First-principles data

Crystal  Space group  Theory  Result
TiZnIn2  P4/mmm, tetragonal  PET-OMAD-S (machine-learned potential)  unit cell volume (4 atoms) 72.70 Å³; volume per atom 18.17 Å³
ZrSn6F16  C2/c, monoclinic  r²SCAN+rVV10  unit cell volume (92 atoms) 1480 Å³
sulvanite Cu3NbS4  P-43m, cubic  DFT (PBE)  unit cell volume (8 atoms) 170.2 Å³; volume per atom 21.27 Å³
Fe2NiB  Pnma  PET-OMat-S (machine-learned potential)  unit cell volume 154.5 Å³; number of atoms in the cell 16
Ge5Si3  Pm, monoclinic  Tersoff (force field)  unit cell volume 172.8 Å³; number of formula units Z 1
Nb4SiC2  Cmcm, orthorhombic  r2SCAN meta-GGA  unit cell volume (28 atoms) 381.9 Å³
Cs3Au2Cl2Br3  I4/mmm  DFT (PBEsol)  unit cell volume 706.9 Å³; number of formula units Z 2; volume per atom 35.34 Å³
Hf2CN  Pmmn, orthorhombic  DFT (PBE)  unit cell volume 97.79 Å³; number of atoms in the cell 8; volume per atom 12.22 Å³